1. CrB-type nickel monoboride, under biaxial strain of -1.6% in the (100) plane: DFT (PBEsol) maximum distance from B to its first-shell neighbors 1.763 Å, (100) out-of-plane strain 1.912 %